First-principles data

Compound, Space group, Method, Remark, Energy of formation [eV per atom], expt.
Na2PbF6, P-31m, r²SCAN+rVV10, -, -2.60, -
La2NiGa10, I4/mmm, r2SCAN meta-GGA, -, -0.54, -
CsBa2BrCl4, I4/mcm, r²SCAN+rVV10, -, -2.73, -
WGeSi, I4mm, r²SCAN+rVV10, -, -0.10, -
MgNiCo3O8, R-3m, r2SCAN meta-GGA, -, -1.41, -
Cs2RbCl3, P-3m1, DFT (PBEsol), -, -1.97, -
Nb4TiN5, I4/mmm, DFT-LDA, doubtful: it includes the strain energy of another functional's geometry, -1.57, -
KIrO3, Cmcm, r2SCAN meta-GGA, -, -1.20, -
GeB5O7F3, Cc, r2SCAN meta-GGA, -, -2.52, -
ordered Cs0.25Li0.75F, P-62c, r2SCAN meta-GGA, -, -3.05, -
Cs2CaGeBr6, P63mc, r²SCAN+rVV10, -, -1.72, -
FeIrO4, I4_1md, r²SCAN+U, -, -1.24, -
NiMnSe2, R-3m, r2SCAN meta-GGA, -, -0.59, -
BaTc4Sb12, Im-3, r2SCAN meta-GGA, -, -0.17, -
CsLaSeS, P3m1, r²SCAN+rVV10, -, -2.10, -
CsKI2F4, C2/m, r²SCAN+rVV10, -, -2.02, -
ScPt2Zn, Fm-3m, DFT (PBE), -, -0.92, -
CaMg2P2, P-3m1, r2SCAN meta-GGA, -, -1.15, -
Cs5SiP3, Pnma, r²SCAN+rVV10, -, -0.58, -
MnBr2, Fd-3m, r²SCAN+U+rVV10, -, -1.26, "MnBr2 (P-3m1): formation enthalpy -92 kcal/mol (298 K, from Mn(s) and liquid Br2, evaluated from literature data)"
Sm2Sb2AsTe, P4mm, r2SCAN meta-GGA, -, -1.09, -
MgZn2SSe2, I-4m2, PBE+D4, -, -0.91, -
CsIO2F4, P-1, r²SCAN+rVV10, -, -1.61, -
ThCr2Si2-type LaCo2P2, I4/mmm, DFT (PBE), -, -1.01, -